At the r2SCAN and r2SCAN+rVV10 level, MoO₃ (molybdenum oxide) (Pc) (remark: signs depend on the cell's orientation) shows a Pockels coefficient (r31) of -1.65 pm/V, a Pockels coefficient (r23) of -0.82 pm/V, a Pockels coefficient (r51) of 0.19 pm/V and a Pockels coefficient (r21) of -0.03 pm/V.